Ni3VSe4 in P-43m by DFT-r2SCAN → bulk modulus 43 GPa
intermetallic NbAuGaAl in No. 47 by DFT-r2SCAN → bulk modulus 155 GPa
BaSb2P in No. 12 by PET-OMAD-S (machine-learned potential) → bulk modulus 34 GPa
intermetallic Sc3Pd2Al7 in No. 166 by DFT-r2SCAN → bulk modulus 108 GPa